DFT results

MACE-MPA-0 (machine-learned potential) run on MgCo5O6 (space group Cm, No. 8) finished: cell volume (Z = 2) = 296.6 Å³
r2SCAN-L run on cubic tantalum carbide finished: cell volume (Z = 4) = 89.68 Å³
PET-OMat-S (machine-learned potential) run on CoNi3Cu4 (space group Fmm2, No. 42) finished: conventional cell volume (32 atoms) = 361.3 Å³
DFT-LDA run on silica (space group I41/amd, No. 141) finished: conventional cell volume (Z = 4) = 101.5 Å³
r2SCAN+rVV10 run on yttrium diselenide (space group Immm, No. 71) finished: volume of the conventional unit cell (Z = 4) = 304.2 Å³, volume per atom = 25.35 Å³
r²SCAN run on Sr24PaV15O64 (space group R3m) finished: conventional cell volume (hexagonal axes) = 4455 Å³, number of formula units Z = 3, volume per atom = 14.28 Å³
BEEF-vdW run on Ba2ZrSnO6 (space group Fm-3m) finished: conventional cell volume (Z = 4) = 597.6 Å³
r²SCAN run on La5AcN6 (space group C2/m, No. 12) finished: unit cell volume = 457.9 Å³, number of formula units Z = 2, volume per atom = 19.08 Å³
optB88-vdW run on SrCaIr4Ge4 (space group Cmmm, No. 65) finished: cell volume V = 380.4 Å³, number of formula units Z = 2, volume per atom = 19.02 Å³
r²SCAN run on InAl3O6 (space group P21/c) finished: unit cell volume (40 atoms) = 431.6 Å³
DFT-LDA run on NaAg5Po2F2 (space group I4/mmm, No. 139) finished: volume of the unit cell (20 atoms) = 379.8 Å³, volume per atom = 18.99 Å³
GGA-PBEsol run on SrMgZnN2 (space group I4mm, No. 107) finished: cell volume = 159.4 Å³, number of formula units Z = 2
r²SCAN run on Pb2Cu2Cr2TeS5 (space group Pm, No. 6) finished: volume of the conventional unit cell = 248.0 Å³, number of formula units Z = 1
PET-OMAD-S (machine-learned potential) run on B2 calcium oxide finished: conventional cell volume = 24.09 Å³, number of formula units Z = 1
r²SCAN run on Hf3Sn3N8 (space group P-6, No. 174) finished: unit cell volume (Z = 1) = 235.0 Å³, volume per atom = 16.78 Å³
HSE run on Hf2WIn (space group P4/mmm, No. 123) finished: conventional cell volume (Z = 1) = 80.24 Å³